First-principles data

r2SCAN+rVV10 run on C14H8N2 (P21/c) finished: E_hull = 190 meV/atom, cohesive energy = 5.63 eV atom⁻¹, density ρ = 1.52 g/cm³
r²SCAN run on CsLaP4O12 (P21) finished: E_hull = 0.0 meV/atom, cohesive energy = 5.57 eV atom⁻¹, density ρ = 3.28 g/cm³
r2SCAN+U run on Mn2CrV3(PO4)6 (P1) finished: E_hull = 1 meV/atom, density ρ = 3.37 g/cm³
r²SCAN run on erbium disilicate (C2/m) (remark: 4f levels left out) finished: E_hull = 0.0 meV/atom, density ρ = 5.97 g/cm³ [expt.: density 5.78 g/cm³ (type C (monoclinic), powder, 293 K, pycnometer)]
r²SCAN run on willemite (zinc silicate) finished: E_hull = 0.0 meV/atom, cohesive energy = 4.97 eV atom⁻¹, density ρ = 4.26 g/cm³ [expt.: density 3.9 g/cm³ (willemite)]
r2SCAN+U run on Fe3CrV2(PO4)6 (P1) finished: E_hull = 39 meV/atom, density ρ = 3.48 g/cm³
r²SCAN run on NaLi4TaO5 (C2/m) finished: E_hull = 33 meV/atom, cohesive energy = 5.13 eV atom⁻¹, density ρ = 4.54 g/cm³, formation energy E_f calculated with spin–orbit coupling (SOC) = -2.444 eV atom⁻¹
r2SCAN+rVV10 run on Hg2TcBr8 (C2/m) finished: E_hull = 25 meV/atom, cohesive energy = 2.35 eV atom⁻¹, density ρ = 5.67 g/cm³, formation energy E_f calculated with spin–orbit coupling (SOC) = -0.523 eV atom⁻¹